Computed values

compound & space group & functional & result \\
\hline
hexagonal Au$_2$BaLaSb$_2$ & P6$_3$/mmc & r2SCAN+rVV10 & unit-cell volume (12 atoms) 343.9 Å³; volume per atom 28.66 Å³ \\
TaRh7 & Fm-3m & rev-vdW-DF2 & unit cell volume 452.6 Å³; number of atoms in the cell 32 \\
rhombohedral Hg$_5$SSe$_2$Te$_2$ & R3m & DFT-PBEsol & unit cell volume (hexagonal axes) 908.9 Å³; number of formula units Z 3 \\
Au2In2Te3Se & P1 & DFT-r2SCAN & cell volume 249.6 Å³; number of formula units Z 1 \\
orthorhombic O$_9$Ti$_3$Y$_2$ & Pnma & r2SCAN+rVV10 & cell volume 651.3 Å³; number of atoms in the cell 56; volume per atom 11.63 Å³ \\
monoclinic H$_3$I$_2$IrLu$_2$ & Cm & r2SCAN+D3 & unit cell volume (16 atoms) 319.8 Å³ \\
antifluorite rubidium oxide & - & rev-vdW-DF2 & volume of the unit cell (Z = 4) 307.9 Å³ \\
rhombohedral ordered Mg$_{0.0625}$Zn$_{0.9375}$TiO$_3$ & R3 & HSEsol & cell volume (hexagonal axes, 240 atoms) 2390 Å³ \\